First-principles data

Calculations on a (001)-oriented surface of tetragonal GeSi3 [P-4m2, no. 115] (Si-terminated, with Si and Si beneath, from the bulk band edges) with r2SCAN meta-GGA yield a conduction band minimum below the vacuum level of 4.43 eV.

Calculations on a (20-1)-oriented surface of monoclinic CaFeO2Cl [C2/m, no. 12] (OCl-terminated, with Fe beneath, from the bulk band edges) with HSE06 hybrid DFT yield a conduction band minimum below the vacuum level of 3.27 eV.